Calculated properties

crystal & space group & system & functional & remark & result \\
\hline
rhombohedral AgBi2RhO6 & R3 & positive charge carriers (holes) & HSE06 + SOC & - & Seebeck coefficient at 300 K (doping 1e+18 per cm³) 693 μV/K; Seebeck coefficient at 300 K (doping 1e+19 per cm³) 495 μV/K; Seebeck coefficient at 300 K (doping 1e+20 per cm³) 299 μV/K; Seebeck coefficient at 300 K (doping 1e+21 per cm³) 122 μV/K \\
Bi2Se3 & P21/m & holes & HSE06 + SOC & - & Seebeck coefficient at 300 K (doping 1e+18 per cm³) 611 μV/K; Seebeck coefficient at 300 K (doping 1e+19 per cm³) 413 μV/K; Seebeck coefficient at 300 K (doping 1e+20 per cm³) 218 μV/K; Seebeck coefficient at 300 K (doping 1e+21 per cm³) 52 μV/K \\
chalcopyrite MgGeSb2 & - & positive charge carriers (holes) & r²SCAN + SOC & The undoped crystal's own electrons and holes change the coefficient by 10 μV/K or more up to 10¹⁸ per cm³ at 600 K and up to 10¹⁹ at 900 K, and the second set's often at heavier doping and lower temperature too. Those values hang on the gap, and on giving electrons and holes the same relaxation time. r2SCAN usually makes a gap too narrow. HSE06 gives these bands a gap of 0.87 eV & Seebeck coefficient at 300 K (doping 1e+18 per cm³) 326 μV/K; Seebeck coefficient at 300 K (doping 1e+19 per cm³) 170 μV/K; Seebeck coefficient at 300 K (doping 1e+20 per cm³) 85 μV/K; Seebeck coefficient at 300 K (doping 1e+21 per cm³) 26 μV/K \\
cubic Li2CdSn & F-43m & positive charge carriers (holes) & HSE06 + SOC & - & Seebeck coefficient at 300 K (doping 1e+18 per cm³) 19 μV/K; Seebeck coefficient at 300 K (doping 1e+19 per cm³) 21 μV/K; Seebeck coefficient at 300 K (doping 1e+20 per cm³) 38 μV/K; Seebeck coefficient at 300 K (doping 1e+21 per cm³) 18 μV/K \\
Cu3NbSe3S & R3m & electrons & HSE06 + SOC & - & Seebeck coefficient at 300 K (doping 1e+18 per cm³) -608 μV/K; Seebeck coefficient at 300 K (doping 1e+19 per cm³) -410 μV/K; Seebeck coefficient at 300 K (doping 1e+20 per cm³) -218 μV/K; Seebeck coefficient at 300 K (doping 1e+21 per cm³) -72 μV/K \\
orthorhombic Sr3Al2Si2 & Immm & positive charge carriers (holes) & r²SCAN + SOC & The undoped crystal's own electrons and holes change the coefficient by 10 μV/K or more up to 10²¹ per cm³ at 300 K, up to 10²¹ at 600 K and up to 10²¹ at 900 K, and the second set's often at heavier doping and lower temperature too. Those values, of which some even have their sign reversed, hang on the overlap, and on giving electrons and holes the same relaxation time. r2SCAN can close a real gap. HSE06 gives these bands no gap & Seebeck coefficient at 300 K (doping 1e+18 per cm³) -2 μV/K; Seebeck coefficient at 300 K (doping 1e+19 per cm³) -2 μV/K; Seebeck coefficient at 300 K (doping 1e+20 per cm³) -2 μV/K; Seebeck coefficient at 300 K (doping 1e+21 per cm³) -5 μV/K \\
ScGeF7 & P21/m & electrons & r²SCAN + SOC & - & Seebeck coefficient at 300 K (doping 1e+18 per cm³) -635 μV/K; Seebeck coefficient at 300 K (doping 1e+19 per cm³) -437 μV/K; Seebeck coefficient at 300 K (doping 1e+20 per cm³) -240 μV/K; Seebeck coefficient at 300 K (doping 1e+21 per cm³) -62 μV/K \\
B20 PdGa & - & n-type carriers & r²SCAN + SOC & The undoped crystal's own electrons and holes change the coefficient by 10 μV/K or more up to 10²¹ per cm³ at 300 K, up to 10²¹ at 600 K and up to 10²¹ at 900 K, and the second set's often at heavier doping and lower temperature too. Those values, of which some even have their sign reversed, hang on the overlap, and on giving electrons and holes the same relaxation time. HSE06 gives these bands no gap & Seebeck coefficient at 300 K (doping 1e+18 per cm³) 8 μV/K; Seebeck coefficient at 300 K (doping 1e+19 per cm³) 8 μV/K; Seebeck coefficient at 300 K (doping 1e+20 per cm³) 8 μV/K; Seebeck coefficient at 300 K (doping 1e+21 per cm³) 6 μV/K \\
Bi2Sn5S8 & P-3m1 & holes & r²SCAN + SOC & The undoped crystal's own electrons and holes change the coefficient by 10 μV/K or more up to 10²⁰ per cm³ at 300 K, up to 10²⁰ at 600 K and up to 10²⁰ at 900 K, and the second set's often at heavier doping and lower temperature too. Those values hang on the overlap, and on giving electrons and holes the same relaxation time. r2SCAN can close a real gap. HSE06 gives these bands no gap & Seebeck coefficient at 300 K (doping 1e+18 per cm³) 12 μV/K; Seebeck coefficient at 300 K (doping 1e+19 per cm³) 12 μV/K; Seebeck coefficient at 300 K (doping 1e+20 per cm³) 16 μV/K; Seebeck coefficient at 300 K (doping 1e+21 per cm³) 14 μV/K \\
orthorhombic BiCuSnS4 & Imma & positive charge carriers (holes) & HSE06 + SOC & - & Seebeck coefficient at 300 K (doping 1e+18 per cm³) 599 μV/K; Seebeck coefficient at 300 K (doping 1e+19 per cm³) 421 μV/K; Seebeck coefficient at 300 K (doping 1e+20 per cm³) 231 μV/K; Seebeck coefficient at 300 K (doping 1e+21 per cm³) 72 μV/K \\
half-Heusler LiInGe & F-43m & holes & r²SCAN + SOC & The undoped crystal's own electrons and holes change the coefficient by 10 μV/K or more up to 10¹⁸ per cm³ at 300 K, up to 10¹⁹ at 600 K and up to 10²⁰ at 900 K, and the second set's often at heavier doping and lower temperature too. Those values, of which some even have their sign reversed, hang on the gap, and on giving electrons and holes the same relaxation time. r2SCAN can close a real gap & Seebeck coefficient at 300 K (doping 1e+18 per cm³) 82 μV/K; Seebeck coefficient at 300 K (doping 1e+19 per cm³) 179 μV/K; Seebeck coefficient at 300 K (doping 1e+20 per cm³) 80 μV/K \\
wurtzite CdO & P63mc & electrons & r²SCAN + SOC & The undoped crystal's own electrons and holes change the coefficient by 10 μV/K or more up to 10¹⁸ per cm³ at 600 K and up to 10¹⁹ at 900 K, and the second set's often at heavier doping and lower temperature too. Those values hang on the gap, and on giving electrons and holes the same relaxation time. r2SCAN usually makes a gap too narrow. HSE06 gives these bands a gap of 1.10 eV & Seebeck coefficient at 300 K (doping 1e+18 per cm³) -159 μV/K; Seebeck coefficient at 300 K (doping 1e+19 per cm³) -61 μV/K \\
hexagonal CaCuP & P6_3/mmc & n-type carriers & r²SCAN + SOC & The undoped crystal's own electrons and holes change the coefficient by 10 μV/K or more up to 10²⁰ per cm³ at 300 K, up to 10²¹ at 600 K and up to 10²¹ at 900 K, and the second set's often at heavier doping and lower temperature too. Those values, of which some even have their sign reversed, hang on the overlap, and on giving electrons and holes the same relaxation time. r2SCAN can close a real gap. HSE06 gives these bands a gap of 0.40 eV & Seebeck coefficient at 300 K (doping 1e+18 per cm³) 11 μV/K; Seebeck coefficient at 300 K (doping 1e+19 per cm³) -3 μV/K; Seebeck coefficient at 300 K (doping 1e+20 per cm³) -103 μV/K; Seebeck coefficient at 300 K (doping 1e+21 per cm³) -81 μV/K \\
tetragonal Hf2ZrGeO8 & I-42m & n-type carriers & r²SCAN + SOC & - & Seebeck coefficient at 300 K (doping 1e+18 per cm³) -743 μV/K; Seebeck coefficient at 300 K (doping 1e+19 per cm³) -545 μV/K; Seebeck coefficient at 300 K (doping 1e+20 per cm³) -350 μV/K; Seebeck coefficient at 300 K (doping 1e+21 per cm³) -169 μV/K \\
cubic BYNO (Ba2YNbO6) & Fm-3m & n-type carriers & r²SCAN + SOC & - & Seebeck coefficient at 300 K (doping 1e+18 per cm³) -674 μV/K; Seebeck coefficient at 300 K (doping 1e+19 per cm³) -476 μV/K; Seebeck coefficient at 300 K (doping 1e+20 per cm³) -280 μV/K; Seebeck coefficient at 300 K (doping 1e+21 per cm³) -93 μV/K \\
monoclinic Ca2Ag3AsO6 & C2/m & positive charge carriers (holes) & r²SCAN + SOC & - & Seebeck coefficient at 300 K (doping 1e+18 per cm³) 599 μV/K; Seebeck coefficient at 300 K (doping 1e+19 per cm³) 401 μV/K; Seebeck coefficient at 300 K (doping 1e+20 per cm³) 213 μV/K; Seebeck coefficient at 300 K (doping 1e+21 per cm³) 92 μV/K \\
AlAsS3 & C2/m & holes & HSE06 + SOC & - & Seebeck coefficient at 300 K (doping 1e+18 per cm³) 651 μV/K; Seebeck coefficient at 300 K (doping 1e+19 per cm³) 453 μV/K; Seebeck coefficient at 300 K (doping 1e+20 per cm³) 255 μV/K; Seebeck coefficient at 300 K (doping 1e+21 per cm³) 64 μV/K \\
pyrochlore calcium pyrotantalate & - & positive charge carriers (holes) & HSE06 + SOC & - & Seebeck coefficient at 300 K (doping 1e+18 per cm³) 694 μV/K; Seebeck coefficient at 300 K (doping 1e+19 per cm³) 496 μV/K; Seebeck coefficient at 300 K (doping 1e+20 per cm³) 302 μV/K; Seebeck coefficient at 300 K (doping 1e+21 per cm³) 132 μV/K \\
orthorhombic Sr2MgWN4 & Pmmn & n-type carriers & HSE06 + SOC & - & Seebeck coefficient at 300 K (doping 1e+18 per cm³) -546 μV/K; Seebeck coefficient at 300 K (doping 1e+19 per cm³) -348 μV/K; Seebeck coefficient at 300 K (doping 1e+20 per cm³) -158 μV/K; Seebeck coefficient at 300 K (doping 1e+21 per cm³) -35 μV/K \\
melilite-type Ca2ZnSi2O7 & - & positive charge carriers (holes) & HSE06 + SOC & - & Seebeck coefficient at 300 K (doping 1e+18 per cm³) 659 μV/K; Seebeck coefficient at 300 K (doping 1e+19 per cm³) 461 μV/K; Seebeck coefficient at 300 K (doping 1e+20 per cm³) 267 μV/K; Seebeck coefficient at 300 K (doping 1e+21 per cm³) 103 μV/K \\
tetragonal CaAgSeF & P4/nmm & positive charge carriers (holes) & r²SCAN + SOC & - & Seebeck coefficient at 300 K (doping 1e+18 per cm³) 573 μV/K; Seebeck coefficient at 300 K (doping 1e+19 per cm³) 377 μV/K; Seebeck coefficient at 300 K (doping 1e+20 per cm³) 200 μV/K; Seebeck coefficient at 300 K (doping 1e+21 per cm³) 85 μV/K \\
orthorhombic LaTa3O9 & Pnma & n-type carriers & r²SCAN + SOC & - & Seebeck coefficient at 300 K (doping 1e+18 per cm³) -677 μV/K; Seebeck coefficient at 300 K (doping 1e+19 per cm³) -478 μV/K; Seebeck coefficient at 300 K (doping 1e+20 per cm³) -280 μV/K; Seebeck coefficient at 300 K (doping 1e+21 per cm³) -82 μV/K \\
In4SeS5 & Pmmn & holes & r²SCAN + SOC & The undoped crystal's own electrons and holes change the coefficient by 10 μV/K or more up to 10¹⁹ per cm³ at 900 K, and the second set's often at heavier doping and lower temperature too. Those values hang on the gap, and on giving electrons and holes the same relaxation time. r2SCAN usually makes a gap too narrow. HSE06 gives these bands a gap of 1.27 eV & Seebeck coefficient at 300 K (doping 1e+18 per cm³) 566 μV/K; Seebeck coefficient at 300 K (doping 1e+19 per cm³) 369 μV/K; Seebeck coefficient at 300 K (doping 1e+20 per cm³) 187 μV/K; Seebeck coefficient at 300 K (doping 1e+21 per cm³) 74 μV/K \\
tetragonal KSb4F13 & I4/m & n-type carriers & r²SCAN + SOC & - & Seebeck coefficient at 300 K (doping 1e+18 per cm³) -627 μV/K; Seebeck coefficient at 300 K (doping 1e+19 per cm³) -430 μV/K; Seebeck coefficient at 300 K (doping 1e+20 per cm³) -239 μV/K; Seebeck coefficient at 300 K (doping 1e+21 per cm³) -80 μV/K \\
orthorhombic LiSrBS3 & Pnma & positive charge carriers (holes) & HSE06 + SOC & - & Seebeck coefficient at 300 K (doping 1e+18 per cm³) 668 μV/K; Seebeck coefficient at 300 K (doping 1e+19 per cm³) 470 μV/K; Seebeck coefficient at 300 K (doping 1e+20 per cm³) 278 μV/K; Seebeck coefficient at 300 K (doping 1e+21 per cm³) 113 μV/K \\
orthorhombic Ba2SrBi2 & Cmc2_1 & n-type carriers & HSE06 + SOC & - & Seebeck coefficient at 300 K (doping 1e+18 per cm³) -377 μV/K; Seebeck coefficient at 300 K (doping 1e+19 per cm³) -191 μV/K; Seebeck coefficient at 300 K (doping 1e+20 per cm³) -63 μV/K; Seebeck coefficient at 300 K (doping 1e+21 per cm³) -27 μV/K \\
alpha-TiNBr & Pmmn & holes & HSE06 + SOC & - & Seebeck coefficient at 300 K (doping 1e+18 per cm³) 476 μV/K; Seebeck coefficient at 300 K (doping 1e+19 per cm³) 278 μV/K; Seebeck coefficient at 300 K (doping 1e+20 per cm³) 91 μV/K; Seebeck coefficient at 300 K (doping 1e+21 per cm³) 26 μV/K \\
BaCuScTeSe2 & Cmcm & electrons & HSE06 + SOC & - & Seebeck coefficient at 300 K (doping 1e+18 per cm³) -452 μV/K; Seebeck coefficient at 300 K (doping 1e+19 per cm³) -258 μV/K; Seebeck coefficient at 300 K (doping 1e+20 per cm³) -96 μV/K; Seebeck coefficient at 300 K (doping 1e+21 per cm³) -26 μV/K \\
triclinic Li3B7O12 & P-1 & n-type carriers & r²SCAN + SOC & - & Seebeck coefficient at 300 K (doping 1e+18 per cm³) -454 μV/K; Seebeck coefficient at 300 K (doping 1e+19 per cm³) -260 μV/K; Seebeck coefficient at 300 K (doping 1e+20 per cm³) -97 μV/K; Seebeck coefficient at 300 K (doping 1e+21 per cm³) -23 μV/K \\
ScIrGe & Pnma & holes & r²SCAN + SOC & The undoped crystal's own electrons and holes change the coefficient by 10 μV/K or more up to 10²¹ per cm³ at 300 K, up to 10²¹ at 600 K and up to 10²¹ at 900 K, and the second set's often at heavier doping and lower temperature too. Those values, of which some even have their sign reversed, hang on the overlap, and on giving electrons and holes the same relaxation time. HSE06 gives these bands no gap & Seebeck coefficient at 300 K (doping 1e+18 per cm³) -3 μV/K; Seebeck coefficient at 300 K (doping 1e+19 per cm³) -3 μV/K; Seebeck coefficient at 300 K (doping 1e+20 per cm³) -2 μV/K; Seebeck coefficient at 300 K (doping 1e+21 per cm³) 7 μV/K \\
tetragonal Ba4Ti3O10 & I4/mmm & positive charge carriers (holes) & HSE06 + SOC & - & Seebeck coefficient at 300 K (doping 1e+18 per cm³) 643 μV/K; Seebeck coefficient at 300 K (doping 1e+19 per cm³) 447 μV/K; Seebeck coefficient at 300 K (doping 1e+20 per cm³) 268 μV/K; Seebeck coefficient at 300 K (doping 1e+21 per cm³) 151 μV/K \\
tetragonal BaAu2O4 & I4_1/a & positive charge carriers (holes) & HSE06 + SOC & - & Seebeck coefficient at 300 K (doping 1e+18 per cm³) 696 μV/K; Seebeck coefficient at 300 K (doping 1e+19 per cm³) 500 μV/K; Seebeck coefficient at 300 K (doping 1e+20 per cm³) 313 μV/K; Seebeck coefficient at 300 K (doping 1e+21 per cm³) 170 μV/K \\